{"formula": "cubic perovskite MgRbF3", "sg": "Pm-3m, cubic", "xc": "PET-MAD-S 1.6+D3(BJ) (machine-learned potential)", "volume of the conventional unit cell [Å³]": 65.81, "number of formula units Z": 1}
{"formula": "AgAsS2", "sg": "R-3, rhombohedral", "xc": "r2SCAN+rVV10", "volume of the conventional unit cell (hexagonal axes) [Å³]": 1529, "number of atoms in the cell": 72, "volume per atom [Å³]": 21.23}
{"formula": "intermetallic Ag2PtGa", "sg": "F-43m, cubic", "xc": "SevenNet-0 (machine-learned potential)", "volume of the conventional unit cell (Z = 4) [Å³]": 264.3, "volume per atom [Å³]": 16.52}
{"formula": "HfFe6Ga6", "sg": "Immm", "xc": "r2SCAN meta-GGA", "volume of the conventional unit cell (Z = 2) [Å³]": 359.6}
{"formula": "MgGeO3 ilmenite", "xc": "r2SCAN meta-GGA", "volume of the conventional unit cell (hexagonal axes, 30 atoms) [Å³]": 291.0}
{"formula": "intermetallic Zr2Au2Ga3", "sg": "Cmcm, orthorhombic", "xc": "r2SCAN meta-GGA", "volume of the conventional unit cell (Z = 4) [Å³]": 509.9}
{"formula": "Sc4GaC2Bi", "sg": "P-6m2, hexagonal", "xc": "PET-OMat-S (machine-learned potential)", "volume of the conventional unit cell (8 atoms) [Å³]": 146.1}
{"formula": "hafnium zirconium niobium nitride (HfZr2NbN4)", "sg": "Pmm2, orthorhombic", "xc": "PET-OMat-S (machine-learned potential)", "volume of the conventional unit cell [Å³]": 93.62, "number of atoms in the cell": 8}
{"formula": "Mn4B3C", "sg": "Pm, monoclinic", "xc": "DFT (PBE)", "volume of the conventional unit cell (8 atoms) [Å³]": 65.44, "volume per atom [Å³]": 8.180}
{"formula": "rubidium potassium fluoride (RbK4F5)", "sg": "C2/m, monoclinic", "xc": "PET-MAD-S 1.6 (machine-learned potential)", "volume of the conventional unit cell [Å³]": 390.0, "number of formula units Z": 2}
{"formula": "intermetallic Zr2MgIn", "sg": "I4/mmm, tetragonal", "xc": "r2SCAN+SOC", "volume of the conventional unit cell (8 atoms) [Å³]": 174.5}
{"formula": "intermetallic TaCu3Zn2", "sg": "P4/mmm, tetragonal", "xc": "r2SCAN meta-GGA", "volume of the conventional unit cell [Å³]": 79.24, "number of atoms in the cell": 6}
{"formula": "Tl2Hg2ZnS4", "sg": "C2/c", "xc": "r2SCAN+rVV10", "volume of the conventional unit cell (36 atoms) [Å³]": 874.1, "volume per atom [Å³]": 24.28}
{"formula": "In6AlSb3As4", "sg": "R3m, rhombohedral", "xc": "MACE-MPA-0 (machine-learned potential)", "volume of the conventional unit cell (hexagonal axes) [Å³]": 1051, "number of atoms in the cell": 42, "volume per atom [Å³]": 25.03}
{"formula": "ordered Mg0.4Cd0.6Se", "sg": "R-3m, rhombohedral", "xc": "DFT (PBEsol)", "volume of the conventional unit cell (hexagonal axes, 30 atoms) [Å³]": 645.5}
{"formula": "intermetallic LaPdCu2Ga2", "sg": "Cmmm, orthorhombic", "xc": "r2SCAN meta-GGA", "volume of the conventional unit cell (12 atoms) [Å³]": 207.4}
{"formula": "L12 MgAg3", "xc": "r2SCAN meta-GGA", "volume of the conventional unit cell (Z = 1) [Å³]": 69.84}
{"formula": "strontium iodide (SrI2)", "sg": "P-62m, hexagonal", "xc": "DFT-LDA", "volume of the conventional unit cell [Å³]": 314.0, "number of formula units Z": 3}
{"formula": "Y2ScIrGa3Sn2", "sg": "Amm2, orthorhombic", "xc": "r2SCAN meta-GGA", "volume of the conventional unit cell [Å³]": 378.5, "number of formula units Z": 2}
{"formula": "K2Pd(CN)4", "sg": "P21/c, monoclinic", "xc": "r2SCAN meta-GGA", "volume of the conventional unit cell (22 atoms) [Å³]": 446.8, "volume per atom [Å³]": 20.31}
{"formula": "intermetallic Ir3Cu", "sg": "P4/mmm, tetragonal", "xc": "r2SCAN meta-GGA", "volume of the conventional unit cell (4 atoms) [Å³]": 54.40}
{"formula": "lanthanum osmium rhodium silicide (La2OsRhSi4)", "sg": "Amm2, orthorhombic", "xc": "SevenNet-0 (machine-learned potential)", "volume of the conventional unit cell (16 atoms) [Å³]": 307.0}
{"formula": "ytterbium boride (YbB6)", "sg": "Pm-3m, cubic", "xc": "BEEF-vdW", "volume of the conventional unit cell (Z = 1) [Å³]": 70.56}
{"formula": "intermetallic PtNiRu2", "sg": "C2/m, monoclinic", "xc": "DFT (PBEsol)", "volume of the conventional unit cell (8 atoms) [Å³]": 104.8}
{"formula": "intermetallic Ni2AgSn", "sg": "Fm-3m, cubic", "xc": "DFT-LDA", "volume of the conventional unit cell [Å³]": 219.4, "number of formula units Z": 4}
{"formula": "C5H4ClGeNOS", "sg": "P21/c, monoclinic", "xc": "r2SCAN+rVV10", "volume of the conventional unit cell [Å³]": 740.9, "number of formula units Z": 4}
{"formula": "BaCuTeF", "sg": "P4/nmm", "xc": "HSE06+D3", "volume of the conventional unit cell (8 atoms) [Å³]": 174.9}
{"formula": "radium lanthanum iron oxide (RaLaFe2O5)", "sg": "P4/mmm, tetragonal", "xc": "r2SCAN meta-GGA", "volume of the conventional unit cell (Z = 1) [Å³]": 123.5}
{"formula": "ruthenium cobalt nickel silicide (RuCoNi2Si8)", "sg": "R-3m, rhombohedral", "xc": "HISS", "volume of the conventional unit cell (hexagonal axes, 36 atoms) [Å³]": 466.1}
{"formula": "titanium zinc nitride (Ti3Zn2N)", "sg": "P4132, cubic", "xc": "PET-MAD-S 1.6 (machine-learned potential)", "volume of the conventional unit cell [Å³]": 314.8, "number of atoms in the cell": 24}
{"formula": "CeAgCuGe2", "sg": "I-4m2", "xc": "DFT (PBE)", "volume of the conventional unit cell [Å³]": 192.9, "number of formula units Z": 2, "volume per atom [Å³]": 19.29}
{"formula": "TmPt2", "sg": "Fd-3m", "xc": "DFT (PBE)", "volume of the conventional unit cell (Z = 8) [Å³]": 446.6}